Task: estimate the r²SCAN result for Pd3LaB (space group P4mm, no. 99).
Answer: ħω_p 3.44 eV, RMS Fermi velocity 6.37 ×10⁵ m/s, ρ0λ product 30.5 ×10⁻¹⁶ Ω m², ħω_p,min 3.10 eV, maximum plasma frequency 3.60 eV and ρλ product along the best axis 27.8 ×10⁻¹⁶ Ω m²

Q: What does r²SCAN give for Sn4GaCu3Sr2 (space group P-4m2, no. 115)?
A: The ħω_p is 4.75 eV, the RMS Fermi velocity is 7.54 ×10⁵ m/s, the ρ0λ product is 17.4 ×10⁻¹⁶ Ω m², the ħω_p,min is 2.99 eV, the maximum plasma frequency is 5.43 eV and the ρλ product along the best axis is 13.9 ×10⁻¹⁶ Ω m².

Q: What does r²SCAN give for Sr2Rh5B4 (space group Fmmm)?
A: The ħω_p is 3.27 eV, the RMS Fermi velocity is 3.70 ×10⁵ m/s, the ρ0λ product is 19.7 ×10⁻¹⁶ Ω m², the ħω_p,min is 3.08 eV, the maximum plasma frequency is 3.41 eV and the ρλ product along the best axis is 17.9 ×10⁻¹⁶ Ω m².

Q: What does r²SCAN give for In4ScSrO8 (space group R3m, no. 160)?
A: The ħω_p is 2.26 eV, the RMS Fermi velocity is 4.71 ×10⁵ m/s, the ρ0λ product is 47.0 ×10⁻¹⁶ Ω m², the ħω_p,min is 2.24 eV, the maximum plasma frequency is 2.29 eV and the ρλ product along the best axis is 45.6 ×10⁻¹⁶ Ω m².

Task: estimate the r²SCAN result for PdMoZrHf (space group P4mm, no. 99).
Answer: ħω_p 4.43 eV, RMS Fermi velocity 4.66 ×10⁵ m/s, ρ0λ product 12.9 ×10⁻¹⁶ Ω m², ħω_p,min 3.99 eV, maximum plasma frequency 4.64 eV and ρλ product along the best axis 11.4 ×10⁻¹⁶ Ω m²

Q: What does r²SCAN give for Ni4CaAs2 (space group P42/mnm, no. 136)?
A: The ħω_p is 3.12 eV, the RMS Fermi velocity is 2.66 ×10⁵ m/s, the ρ0λ product is 15.4 ×10⁻¹⁶ Ω m², the ħω_p,min is 2.89 eV, the maximum plasma frequency is 3.54 eV and the ρλ product along the best axis is 13.3 ×10⁻¹⁶ Ω m².

Q: What does r²SCAN give for YbCeS3 (space group Cmcm, no. 63)?
A: The ħω_p is 0.55 eV, the RMS Fermi velocity is 0.37 ×10⁵ m/s, the ρ0λ product is 71.1 ×10⁻¹⁶ Ω m², the ħω_p,min is 0.26 eV, the maximum plasma frequency is 0.83 eV and the ρλ product along the best axis is 33.4 ×10⁻¹⁶ Ω m².

Task: estimate the r²SCAN result for Cr5GeB2 (space group I4/mcm, no. 140).
Answer: ħω_p 1.24 eV, RMS Fermi velocity 1.75 ×10⁵ m/s, ρ0λ product 63.0 ×10⁻¹⁶ Ω m², ħω_p,min 1.12 eV, maximum plasma frequency 1.29 eV and ρλ product along the best axis 59.2 ×10⁻¹⁶ Ω m²